When Hg2PBr (space group No. 160) is calculated with DFT (LDA), the unit cell volume (hexagonal axes, Z = 3) is 337.9 Å³.